r2SCAN+U gives Sr2MnFeO6 (space group #225) an energy above the ground-state hull of 26 meV per atom, a DOS at the Fermi level of 0.31 per eV per atom, an unrenormalised electronic heat capacity coefficient of 7.3 mJ/(mol K²) and a calculated density of 5.57 g/cm3.

r2SCAN predicts that Na3NpTi2S6 (space group #12) has an energy above the ground-state hull of 32 meV per atom, a cohesive energy of 4.57 eV/atom, a DOS at the Fermi level of 0.45 per eV per atom, an unrenormalised electronic heat capacity coefficient of 12.6 mJ/(mol K²), a calculated density of 4.07 g/cm3 and a formation energy with SOC of -1.665 eV/atom.

PBEsol predicts that Au3VTe4 (space group P-43m) has a frequency of the lowest Γ-point optical mode (negative values denote imaginary frequencies) of 35.45 cm⁻¹, a Grüneisen constant γ at 300 K of 0.427, a heat capacity C_p at 300 K of 193.12 J/(mol K), a standard entropy at 298.15 K of 360.32 J/(mol K) and a refractive index difference n_e − n_o of 0.000.

r2SCAN gives Cu4InSb (space group #216) an energy above the ground-state hull of 173 meV per atom, a cohesive energy of 3.33 eV/atom, a DOS at the Fermi level of 0.32 per eV per atom, an unrenormalised electronic heat capacity coefficient of 4.56 mJ/(mol K²), a calculated density of 8.85 g/cm3 and a formation energy with SOC of 0.092 eV/atom.

PBEsol+DMFT gives Nb2Re2S5Te3 (space group P3m1) (-2% biaxial strain in the (0001) plane) a linear specific heat coefficient γ of 23.94 mJ/(mol K²).

PBEsol+DMFT predicts that ordered Zr0.5Ti0.5Se1.5Te0.5 (space group #8) (at 3 GPa) has a linear specific heat coefficient γ of 1.407 mJ/(mol K²).

PBEsol+DMFT gives TiCo (space group #221) (-1.2% uniaxial strain along [111]) a linear specific heat coefficient γ of 9.490 mJ/(mol K²).

r2SCAN predicts that Pd6PtAg5 (space group #71) has an energy above the ground-state hull of 28 meV per atom, a cohesive energy of 3.76 eV/atom, a DOS at the Fermi level of 0.69 per eV per atom, an unrenormalised electronic heat capacity coefficient of 19.4 mJ/(mol K²), a calculated density of 12 g/cm3 and a formation energy with SOC of -0.045 eV/atom.

r2SCAN gives V12PdGe3 (space group #47) an energy above the ground-state hull of 11 meV per atom, a cohesive energy of 4.81 eV/atom, a DOS at the Fermi level of 1.11 per eV per atom, an unrenormalised electronic heat capacity coefficient of 41.8 mJ/(mol K²) and a calculated density of 7.25 g/cm3.

PBEsol+DMFT predicts that RuCoAl2 (space group #65) has a linear specific heat coefficient γ of 4.500 mJ/(mol K²).

r2SCAN gives Rb8Au5Cl (space group I-4) an energy above the ground-state hull of 41 meV per atom, a cohesive energy of 2.26 eV/atom, a DOS at the Fermi level of 0.70 per eV per atom, an unrenormalised electronic heat capacity coefficient of 23.1 mJ/(mol K²), a calculated density of 5.21 g/cm3 and a formation energy with SOC of -0.481 eV/atom.

PET-OMat, harmonic, on a structure that the potential relaxed and DFT didn't gives AgFeO(SeO3) (space group #14) an upper edge divided by lower edge of the lowest-frequency gap in the phonon spectrum computed with a machine-learning force field (1 without a gap) of 1, a ZPE (MLIP) of 56.5 meV per atom and a vibrational contribution to the entropy at T = 298 K (ML potential) of 174.3 J/(mol K).

r2SCAN gives Hf2FeIn (space group #123) an energy above the ground-state hull of 51 meV per atom, a cohesive energy of 5.14 eV/atom, a DOS at the Fermi level of 0.33 per eV per atom, an unrenormalised electronic heat capacity coefficient of 3.12 mJ/(mol K²), a calculated density of 11.63 g/cm3 and a formation energy with SOC of -0.198 eV/atom.

PET-OMAD-S (machine-learned potential) gives RhSn2 (space group #225) a frequency of the lowest Γ-point optical mode (negative values denote imaginary frequencies) of 143.6 cm⁻¹, a mean coefficient of linear thermal expansion at T = 300 K of 12.84 ppm/°C, a Grüneisen constant γ at 300 K of 2.037, a heat capacity C_p at 300 K of 74.13 J/(mol K) and a standard entropy at 298.15 K of 118.89 J/(mol K).

r2SCAN predicts that LiSrAlF6 (LiSAF) has a phonon entropy S_ph(50 K) of 17.1 J/(mol K), a phonon entropy S_ph(100 K) of 54.9 J/(mol K), a phonon entropy S_ph(200 K) of 133.2 J/(mol K), a phonon entropy S_ph(298 K) of 199.8 J/(mol K), a phonon entropy S_ph(600 K) of 339.3 J/(mol K) and a phonon entropy S_ph(1000 K) of 449.1 J/(mol K).

r2SCAN predicts that ScZrIn2 (space group #47) has an energy above the ground-state hull of 11 meV per atom, a cohesive energy of 4.11 eV/atom, a DOS at the Fermi level of 0.51 per eV per atom, an unrenormalised electronic heat capacity coefficient of 4.80 mJ/(mol K²) and a calculated density of 6.87 g/cm3.

r2SCAN gives Sc3IrC4 (space group #12) an energy above the ground-state hull of 0.0 meV per atom, a cohesive energy of 6.83 eV/atom, a DOS at the Fermi level of 0.17 per eV per atom, an unrenormalised electronic heat capacity coefficient of 3.20 mJ/(mol K²), a calculated density of 6.71 g/cm3 and a formation energy with SOC of -0.625 eV/atom.

r2SCAN predicts that AgAlP2S6 (space group #43) has a phonon entropy S_ph(50 K) of 42 J/(mol K), a phonon entropy S_ph(100 K) of 101 J/(mol K), a phonon entropy S_ph(200 K) of 205 J/(mol K), a phonon entropy S_ph(298 K) of 284 J/(mol K), a phonon entropy S_ph(600 K) of 442 J/(mol K) and a phonon entropy S_ph(1000 K) of 566 J/(mol K).

r2SCAN gives ordered Sr0.25Ca0.75Zn2 (space group #156) an energy above the ground-state hull of 37 meV per atom, a cohesive energy of 1.91 eV/atom, a DOS at the Fermi level of 0.43 per eV per atom, an unrenormalised electronic heat capacity coefficient of 3.03 mJ/(mol K²) and a calculated density of 5.02 g/cm3.

r2SCAN gives SrAg2In2 (space group #12) an energy above the ground-state hull of 47 meV per atom, a cohesive energy of 2.79 eV/atom, a DOS at the Fermi level of 0.36 per eV per atom, an unrenormalised electronic heat capacity coefficient of 4.25 mJ/(mol K²) and a calculated density of 6.84 g/cm3.

PET-OMat, harmonic, on a structure that the potential relaxed and DFT didn't gives Ag4RuO5 (space group #2) an upper edge divided by lower edge of the lowest-frequency gap in the phonon spectrum computed with a machine-learning force field (1 without a gap) of 1.02, a ZPE (MLIP) of 46.1 meV per atom and a vibrational contribution to the entropy at T = 298 K (ML potential) of 304 J/(mol K).

r2SCAN gives ZrFeCoSi2 (space group #119) an energy above the ground-state hull of 27 meV per atom, a cohesive energy of 5.51 eV/atom, a DOS at the Fermi level of 0.50 per eV per atom, an unrenormalised electronic heat capacity coefficient of 5.85 mJ/(mol K²) and a calculated density of 6.49 g/cm3.

r2SCAN predicts that Ni7GaP2 (space group #139) has an energy above the ground-state hull of 8 meV per atom, a cohesive energy of 4.68 eV/atom, a DOS at the Fermi level of 0.49 per eV per atom, an unrenormalised electronic heat capacity coefficient of 11.6 mJ/(mol K²) and a calculated density of 7.90 g/cm3.

r2SCAN predicts that CuGaS2 (space group Pmn21) has a phonon entropy S_ph(50 K) of 13.6 J/(mol K), a phonon entropy S_ph(100 K) of 40.8 J/(mol K), a phonon entropy S_ph(200 K) of 87.6 J/(mol K), a phonon entropy S_ph(298 K) of 121.6 J/(mol K), a phonon entropy S_ph(600 K) of 187.6 J/(mol K) and a phonon entropy S_ph(1000 K) of 238.0 J/(mol K).

PBEsol+DMFT gives VAs (space group #109) a linear specific heat coefficient γ of 0.964 mJ/(mol K²).

r2SCAN predicts that Y2PdGa10 (space group #139) has an energy above the ground-state hull of 35 meV per atom, a cohesive energy of 3.58 eV/atom, a DOS at the Fermi level of 0.22 per eV per atom, an unrenormalised electronic heat capacity coefficient of 6.6 mJ/(mol K²) and a calculated density of 6.68 g/cm3.

PBEsol+DMFT predicts that FeSi-type CrGe (at 6 GPa) has a linear specific heat coefficient γ of 11.548 mJ/(mol K²).

PBEsol predicts that TaRh (space group #129) has a frequency of the lowest Γ-point optical mode (negative values denote imaginary frequencies) of 120.4 cm⁻¹, a mean coefficient of linear thermal expansion at T = 300 K of 6.982 ppm/°C, a Grüneisen constant γ at 300 K of 1.919, a heat capacity C_p at 300 K of 49.72 J/(mol K) and a standard entropy at 298.15 K of 76.44 J/(mol K).

a learned potential, harmonic, on a structure that the potential relaxed and DFT didn't predicts that MoSi15C16 (space group #217) (element: Mo) has an upper edge divided by lower edge of the lowest-frequency gap in the phonon spectrum computed with a machine-learning force field (1 without a gap) of 1.13, a ZPE (MLIP) of 108.9 meV per atom, a vibrational contribution to the entropy at T = 298 K (ML potential) of 288 J/(mol K), an average vibrational frequency of Mo from a machine-learning potential of 201 cm⁻¹ and a MLIP-predicted per-axis RMS thermal displacement of Mo atoms at 298 K of 0.057 Å.

r2SCAN gives Sr2PdPt2 (space group C2/c) an energy above the ground-state hull of 56 meV per atom, a cohesive energy of 4.61 eV/atom, a DOS at the Fermi level of 0.34 per eV per atom, an unrenormalised electronic heat capacity coefficient of 4.00 mJ/(mol K²), a calculated density of 9.64 g/cm3 and a formation energy with SOC of -0.761 eV/atom.

PBEsol+DMFT gives CrSnO4 (space group I-4m2) a linear specific heat coefficient γ of 100.68 mJ/(mol K²).

r2SCAN predicts that Cs4IrO6 (space group #167) has an energy above the ground-state hull of 32 meV per atom, a cohesive energy of 3.70 eV/atom, a DOS at the Fermi level of 0.38 per eV per atom, an unrenormalised electronic heat capacity coefficient of 9.9 mJ/(mol K²), a calculated density of 5.57 g/cm3 and a formation energy with SOC of -1.267 eV/atom.